First-principles data

tetragonal Mg5PdIn2 (I4/mmm); DFT (r2SCAN); optical absorption per unit volume of a small spherical particle in water between 400 and 700 nm: 10 μm²/μm³; optical absorption per unit volume of a small spherical particle in water between 700 and 1350 nm: 2.4 μm²/μm³
trigonal InGa3N4 (P3m1); DFT (r2SCAN); electron effective mass mn* (density of states): 0.14 mₑ; effective DOS Nc (T = 300 K): 1.3e+18 cm⁻³; energy separation to the next conduction band: 2.36 eV; valence-band hole effective mass: 1.6 mₑ; density of states effective mass of holes: 3.3 mₑ; 300 K effective density of valence-band states NV: 1.5e+20 cm⁻³
tetragonal BiGaO2S (P4mm); rVV10; elastic-constant Debye temperature TD: 313.3 K
trigonal KLiTiF6 (P312); r²SCAN+SOC; spin splitting ΔEVB: 16 meV; conduction-electron spin splitting: 0.00 meV
melt-quenched amorphous 57.3In2O3–29SnO2–9.7MgO–4Ga2O3 (mol%); r²SCAN with HSE06's shift (remark: a learned potential made the glass); refractive index (633 nm): 2.103
rhombohedral KNaLiAg3P2 (R3m); hybrid DFT (HSE06) (remark: doubtful); reflectivity at 589 nm: 34.59 %; optical extinction coefficient at a wavelength of 589 nm: 0.931
triclinic CuAsO2 (P-1); r²SCAN+rVV10; first-neighbor distance r(As–O): 1.80 Å; first-neighbor distance r(Cu–O): 1.84 Å
BaEuI2Br2 (P2/c); r²SCAN+rVV10; average QTAIM atomic volume of Ba: 28.6 Å^3; average QTAIM atomic volume of Eu: 22.4 Å^3; average QTAIM atomic volume of I: 51.8 Å^3; average QTAIM atomic volume of Br: 41.4 Å^3